Task: estimate the r²SCAN+rVV10 result for InS (R3̄m).
Answer: unit-cell volume (hexagonal axes, Z = 6) 280.2 Å³

Q: What does PET-OMat-S (machine-learned potential) give for CdS₂Sn (C2/m)?
A: The volume of the unit cell (16 atoms) is 367.6 Å³.

Task: estimate the r²SCAN+rVV10 result for H₆K₂O₆Ti (R3̄).
Answer: volume of the conventional unit cell (hexagonal axes, Z = 3) 432.0 Å³

Task: estimate the r2SCAN meta-GGA result for GaInMg₂ (Fm3̄m).
Answer: volume of the unit cell 332.6 Å³ and number of formula units Z 4

Q: What does r2SCAN meta-GGA give for Sc4Sb2AsTe (Cmmm)?
A: The unit cell volume (16 atoms) is 387.0 Å³ and the volume per atom is 24.19 Å³.

Task: estimate the DFT-LDA result for ZrTe2 (P63mc).
Answer: unit cell volume 170.5 Å³ and number of formula units Z 2

Q: What does GFN1-xTB (tight binding) give for Si5Ge3 (P-43m)?
A: The unit-cell volume is 182.6 Å³ and the number of formula units Z is 1.

Task: estimate the PET-OMat-S (machine-learned potential) result for As₃Ba₄Cd₂P (Cm).
Answer: unit-cell volume 662.2 Å³ and number of atoms in the cell 20

Task: estimate the r²SCAN+rVV10 result for F₂InTl (P4mm).
Answer: unit cell volume 80.72 Å³, number of formula units Z 1 and volume per atom 20.18 Å³

Task: estimate the r2SCAN meta-GGA result for O₂Si (C2).
Answer: cell volume (24 atoms) 343.7 Å³ and volume per atom 14.32 Å³

Task: estimate the r2SCAN meta-GGA result for Hf₂KN₃ (I4/mmm).
Answer: unit-cell volume (Z = 2) 183.5 Å³

Q: What does r2SCAN meta-GGA give for NiAu5 (Cmmm)?
A: The volume of the conventional unit cell is 196.8 Å³ and the number of formula units Z is 2.

Q: What does MACE-MPA-0+D3(BJ) (machine-learned potential) give for BiKS₂ (R3̄m)?
A: The cell volume V (hexagonal axes) is 319.6 Å³, the number of formula units Z is 3 and the volume per atom is 26.63 Å³.

Task: estimate the SevenNet-0 (machine-learned potential) result for Au₈PdZn₆ (R3̄).
Answer: unit cell volume (hexagonal axes) 799.0 Å³ and number of formula units Z 3

Task: estimate the r2SCAN meta-GGA result for AuKLa₂O₅ (P4/mbm).
Answer: unit-cell volume (Z = 2) 286.6 Å³ and volume per atom 15.92 Å³

Task: estimate the r²SCAN+rVV10 result for CuP₂PdV (P4̄m2).
Answer: cell volume V (Z = 1) 80.60 Å³

Task: estimate the DFT (PBE) result for Cu₄Mg₃O₇ (R3m).
Answer: volume of the conventional unit cell (hexagonal axes, 42 atoms) 499.2 Å³

Task: estimate the r2SCAN meta-GGA result for O₄ReSr (I4₁/a).
Answer: unit cell volume 355.4 Å³, number of atoms in the cell 24 and volume per atom 14.81 Å³

Q: What does PBE+D3(BJ) give for BiI₃ (P3̄1m)?
A: The conventional cell volume is 338.3 Å³ and the number of atoms in the cell is 8.

Q: What does DFT (PBE) give for Cl₃NiRb (P6₃/mmc)?
A: The unit cell volume (10 atoms) is 259.9 Å³.

Q: What does r²SCAN+U give for F₇LiMn₂Ni (Imma)?
A: The unit cell volume is 498.5 Å³ and the number of atoms in the cell is 44.

Task: estimate the PET-MAD-S 1.6 (machine-learned potential) result for CsScBr2Cl (P4/mmm).
Answer: unit-cell volume (Z = 1) 151.9 Å³

Task: estimate the DFT (PBEsol) result for Co₂Ge₃Pt₂Si (Pm).
Answer: cell volume V 112.6 Å³ and number of formula units Z 1

Q: What does r2SCAN meta-GGA give for Co₂Fe₉Si₄V (Cmmm)?
A: The unit cell volume (32 atoms) is 351.0 Å³.